- Y2AlSi2 in Immm, No. 71: PET-OMat-S (machine-learned potential) volume of the unit cell 204.5 Å³, number of formula units Z 2, volume per atom 20.45 Å³
- TaRh in Pmma, No. 51: r²SCAN cell volume V 62.88 Å³, number of formula units Z 2